WNbS3Se [P3m1] by PBE+D3(BJ) -> unit cell volume (Z = 1) 111.4 Å³, volume per atom 18.57 Å³
Ca3La5 [P4/mmm] by r²SCAN -> unit cell volume (Z = 1) 322.8 Å³
AgCl [F-43m] by rSCAN -> unit cell volume 214.7 Å³, number of formula units Z 4
Sr2CaSb2 [No. 72] by r2SCAN+rVV10 -> unit cell volume 754.0 Å³, number of atoms in the cell 20
CaAu5Si2 [No. 71] by PBEsol -> unit cell volume (16 atoms) 297.0 Å³
BaCaLi2Zn2 [Amm2] by SevenNet-0 (machine-learned potential) -> unit cell volume 623.5 Å³, number of formula units Z 4
AcIr3B2 [No. 63] by r²SCAN -> unit cell volume 386.9 Å³, number of atoms in the cell 24, volume per atom 16.12 Å³
RhAl (rhodium aluminide) [No. 187] by SevenNet-l3i5 (machine-learned potential) -> unit cell volume 29.05 Å³, number of formula units Z 1
HfZrMn2Rh2Ge2 [P-4m2] by SevenNet-l3i5 (machine-learned potential) -> unit cell volume 119.2 Å³, number of atoms in the cell 8, volume per atom 14.90 Å³
Be2CrF6 [No. 14] by r2SCAN+U+rVV10 -> unit cell volume (18 atoms) 216.5 Å³, volume per atom 12.03 Å³
BaRh2C [P4/mmm] by r²SCAN -> unit cell volume 81.36 Å³, number of atoms in the cell 4
aragonite calcium carbonate by r2SCAN0 -> unit cell volume 222.0 Å³, number of atoms in the cell 20
Li2AgIn [No. 216] by PBEsol -> unit cell volume 273.7 Å³, number of atoms in the cell 16
Y2AlN3 [No. 164] by PBEsol -> unit cell volume (Z = 1) 73.83 Å³
Ir2NiCuAl4 [Cmmm] by PBEsol -> unit cell volume 205.5 Å³, number of formula units Z 2
cubic potassium hexachlorotellurate by r2SCAN+rVV10 -> unit cell volume (Z = 4) 1010 Å³